Computed values

According to r²SCAN+rVV10, Li2TlBiCl6 (R-3) has a highest Bi NQR frequency of 8.86 MHz, a zz component of the Cl electric-field-gradient tensor in its principal axis system of 7.90 ×10²¹ V/m², a (V_xx − V_yy)/V_zz at the Cl site of 0.21, a Cl quadrupolar coupling constant C_Q (absolute value) of 15.6 MHz and a highest Cl NQR frequency of 7.86 MHz.
At the r2SCAN level, Cs2NaScH6 (Fm-3m) shows a highest H NQR frequency of 0.021 MHz.
At the r2SCAN level, BaPd3Rh4O12 (Im-3) shows a highest O NQR frequency of 1.87 MHz.
At the r²SCAN+rVV10 level, Cs2NaCmCl6 (Fm-3m) shows a highest Cl NQR frequency of 2.64 MHz.